According to r2SCAN, Rb6TeSF2 (space group Fm-3m) has a unit cell volume (40 atoms) of 1275 Å³ and a volume per atom of 31.88 Å³.

According to HISS, rock-salt GaTe (space group Fm-3m) has a unit cell volume of 199.1 Å³, a number of formula units Z of 4 and a volume per atom of 24.89 Å³.

At the r²SCAN+rVV10 level, SnF4 (space group I41/amd) shows a unit cell volume of 231.2 Å³ and a number of atoms in the cell of 20.

According to PET-MAD-S 1.6 (machine-learned potential), Au6GaAlF12 (space group R-3m) has a unit cell volume (hexagonal axes) of 839.6 Å³ and a number of formula units Z of 3.

According to r2SCAN, FeP4 (space group C2221) has a unit cell volume (Z = 4) of 281.6 Å³.

At the r²SCAN+D3(BJ) level, AgSb2Se4 (space group R-3m) shows a unit cell volume (hexagonal axes) of 517.2 Å³ and a number of formula units Z of 3.

According to PBE, cubic perovskite BaRuO3 (space group Pm-3m) (remark: doubtful) has a unit cell volume of 67.64 Å³, a number of formula units Z of 1 and a volume per atom of 13.53 Å³.

At the PBEsol level, Cd2MgZn3O6 (space group P1) shows a unit cell volume (Z = 1) of 156.7 Å³.

At the PBE0 level, zinc-blende BP shows a unit cell volume of 92.56 Å³ and a number of formula units Z of 4.

According to PET-OMat-S (machine-learned potential), VO2 (space group I41/amd) has a unit cell volume (Z = 4) of 136.9 Å³.

At the r2SCAN level, NiAs-type NiTe shows a unit cell volume (Z = 2) of 73.96 Å³.

At the EAM (force field) level, FeCo2Pd3 (space group Cm) (remark: doubtful) shows a unit cell volume (Z = 2) of 158.8 Å³.

According to PBEsol, NbW2Ge2Si4 (space group I4mm) has a unit cell volume of 255.5 Å³, a number of atoms in the cell of 18 and a volume per atom of 14.20 Å³.

At the rVV10 level, orpiment (As2S3) shows a unit cell volume (Z = 4) of 479.5 Å³.

At the PBE level, Lu3Mn2C6 (space group P63/m) shows a unit cell volume (22 atoms) of 268.0 Å³.

According to r2SCAN, NbCoPb (space group F-43m) has a unit cell volume (12 atoms) of 217.9 Å³.

According to PET-MAD-S 1.6 (machine-learned potential), LaRhAsF (space group P4/nmm) has a unit cell volume (8 atoms) of 141.4 Å³.

At the r2SCAN level, Ba5IrAu2 (space group C2/c) shows a unit cell volume of 1265 Å³, a number of formula units Z of 4 and a volume per atom of 39.54 Å³.

At the PBEsol level, BaCaMg4P4 (space group Cmme) shows a unit cell volume of 886.8 Å³ and a number of formula units Z of 4.

According to r²SCAN+rVV10, Ac2GaN3 (space group P21/c) has a unit cell volume of 412.8 Å³ and a number of atoms in the cell of 24.

At the HISS level, β-Co2As2O7 (space group C2/m) shows a unit cell volume (22 atoms) of 260.1 Å³ and a volume per atom of 11.82 Å³.

According to PBE, ZrNbN2 (space group P4/mmm) has a unit cell volume of 45.77 Å³ and a number of atoms in the cell of 4.

At the r2SCAN level, RbMoSO6 (space group P312) shows a unit cell volume (Z = 1) of 132.0 Å³.

According to r²SCAN+rVV10, TiVNO7 (space group Pna21) has a unit cell volume (Z = 8) of 982.4 Å³ and a volume per atom of 12.28 Å³.